Compound, Symmetry, Theory, Remark, Result
Co5NiPt3, P31m, SOGGA11, another spin order may be lower, net magnetic moment per formula unit 10.32 μB
NaLi2AsO4, I-42m, DFT (r2SCAN), -, net magnetic moment 0.00 μB per formula unit
Pt8CoAuZn6, Cmmm, OFR2, another spin order may be lower, magnetic moment per formula unit 2.16 μB
In2UBr2Cl4, C2/m, r2SCAN+U, -, net magnetic moment 2.00 μB per formula unit